We ran DFT (r2SCAN) on LaRh$_6$SiAs$_3$ [P$\bar{6}$m2, No. 187] and found that its ρλ along the worst axis is 17.7 ×10⁻¹⁶ Ω m². We ran DFT (PBEsol) on CaCo$_2$Sn$_2$ [I4/mmm, No. 139] and found that its ΔH$_f$ is -0.21 eV atom⁻¹.